First-principles data

r2SCAN gives Ca2Mn3NiAs4 (P-4m2, no. 115) a unit cell volume (10 atoms) of 193.6 Å³.